{"compound": "monoclinic YNp5P6", "space_group": "C2/m", "method": "r2SCAN meta-GGA", "field gradient Vzz (Y) [×10²¹ V/m²]": 0.19, "field gradient's asymmetry (Y)": 0.77}
{"compound": "Cr5MnCo6", "space_group": "Cmmm", "method": "r2SCAN meta-GGA", "states at the Fermi level per eV per atom of its element (Cr 3d)": 0.87, "states at the Fermi level per eV per atom of its element (Mn 3d)": 0.36, "states at the Fermi level per eV per atom of its element (Co 3d)": 0.25}
{"compound": "BiGeTe3", "space_group": "C2/m", "method": "HSE06 + spin-orbit coupling", "undoped conductivity over relaxation time (third, 300 K) [×10¹⁸ per Ω m s]": 3.1, "undoped conductivity over relaxation time (third, 600 K) [×10¹⁸ per Ω m s]": 7.4, "undoped conductivity over relaxation time (third, 900 K) [×10¹⁸ per Ω m s]": 12}
{"compound": "monoclinic BiSc3S6", "space_group": "P2_1/m", "method": "r2SCAN shifted to the HSE06 gap", "calculated onset above band gap [eV]": 0.41, "onset of direct absorption at 10 per μm [eV]": 3.19, "direct absorption at 589 nm [per μm]": 0.00, "efficiency of an ideal solar cell 0.5 μm thick by direct absorption [%]": 7.2}
{"compound": "hexagonal Y3ZnAl3Sn2", "space_group": "P-62m", "method": "r2SCAN meta-GGA", "wavelength (dip in reflectance) [nm]": 430, "reflectance (dip in reflectance) [%]": 55}
{"compound": "orthorhombic PtPdCo2", "space_group": "Cmmm", "method": "EAM (force field)", "volume [Å³ per atom]": 13}
{"compound": "Y2MgSi2", "space_group": "P4/mbm", "method": "r2SCAN meta-GGA", "plasma frequency [eV]": 2.64, "rms Fermi velocity [×10⁵ m/s]": 4.51, "resistivity times mean free path [×10⁻¹⁶ Ω m²]": 33.3, "lowest plasma frequency [eV]": 2.29, "highest plasma frequency [eV]": 3.23, "resistivity times mean free path along best axis [×10⁻¹⁶ Ω m²]": 21.4}
{"compound": "cubic Rb2PtCl6", "space_group": "Fm-3m", "system": "S incorporated on the Cl sublattice (S_{Cl})", "method": "r2SCAN+rVV10 with HSE06 band edges", "zero phonon line (hole capture at charge -1) [eV]": 2.89, "relaxation energy (hole capture at charge -1) [eV]": 0.42, "mean phonon energy (hole capture at charge -1) [meV]": 20, "lower bound on the Huang Rhys factor (hole capture at charge -1)": 20.5, "emission peak if radiative (hole capture at charge -1) [eV]": 2.47}
{"compound": "tetragonal CaAu2AlSi", "space_group": "I-4m2", "method": "r2SCAN meta-GGA", "states at Fermi level with spin-orbit coupling [per eV per atom]": 0.36}
{"compound": "monoclinic Ca2LaTaO6", "space_group": "C2/m", "system": "+2.25% [100]/[010] shear strain", "method": "HSE06+BSE", "remark": "doubtful", "binding energy of the lowest direct exciton [eV]": 0.590, "refractive index at 589 nm with excitons": 2.173}
{"compound": "tetragonal CrGeWO6", "space_group": "P4_2nm", "system": "T = 600 K", "method": "r2SCAN+U", "cubic forces at classical thermal displacements percent of harmonic": 18, "four phonon percent of heat carrying phonons scattering": 5, "tunnelling percent of conductivity": 6}
{"compound": "PtGeSe", "space_group": "Pca21", "system": "Se vacancy", "method": "r2SCAN with HSE06 band edges", "zero phonon line (hole capture at charge 0) [eV]": 0.52, "relaxation energy (hole capture at charge 0) [eV]": 0.13, "mean phonon energy (hole capture at charge 0) [meV]": 15, "emission peak if radiative (hole capture at charge 0) [eV]": 0.40}
{"compound": "monoclinic CuCd2GaS4", "space_group": "Cm", "method": "HSE06 hybrid DFT", "formation energy [eV per atom]": -0.7}
{"compound": "cubic Sr3BiN(100) on a tetragonal SrMoO4(001) substrate", "method": "r2SCAN+rVV10", "work of separation [J/m²]": 1.21, "shortest distance across [Å]": 1.80, "interface dipole [eV]": -1.03}
{"compound": "monoclinic Ba5Si", "space_group": "C2/m", "method": "r2SCAN meta-GGA", "states at the Fermi level [per eV per atom]": 0.59}
{"compound": "RbCaSbBr6", "space_group": "P312", "method": "MACE-MPA-0+D3(BJ) (machine-learned potential)", "formation energy [eV per atom]": -1.7}